formula; symmetry; system; method; cutoff frequency for 50% of the phonon heat transport [cm-1]; cutoff frequency for 90% of the phonon heat transport [cm-1]
SrLaAlO4; I4mm; calculated at 600 K; r2SCAN meta-GGA; 77; 452
Ga8SbAs7; F-43m; at 600 K; r2SCAN meta-GGA; 50; 114
orthorhombic BiCrO3; -; calculated at 300 K; r²SCAN+U; 83; 350
BaVO2(PO4); P2_1/c; calculated at 300 K; r2SCAN meta-GGA; 44; 172